First-principles data

| Formula | Space group | Method | Remark | Magnetic moment per formula unit [μB] |
|---|---|---|---|---|
| Cr2HfTaC2N2 | C2/m | r²SCAN | another spin order may be lower | 4.99 |
| La2Mn3FeGe4 | P-4m2, no. 115 | r²SCAN | - | 0.00 |
| NiPS | Pmn2_1, no. 31 | r²SCAN | - | 0.55 |
| AcNiGe2 | Pmmn, no. 59 | r²SCAN | - | 0.00 |